DFT results

Q: What does GGA-PBE give for NaCeP2Se6 (space group P21/c)?
A: The unit cell volume (Z = 4) is 1065 Å³.

Q: What does r²SCAN give for Na2CoMnO4 (space group P2/m)?
A: The cell volume V (Z = 1) is 81.12 Å³.

Q: What does PET-OMat-S (machine-learned potential) give for Bi3N5 (space group Imm2)?
A: The unit-cell volume is 248.8 Å³ and the number of atoms in the cell is 16.

Task: estimate the r²SCAN result for SrNiGa (space group P4/nmm).
Answer: conventional cell volume 138.7 Å³ and number of formula units Z 2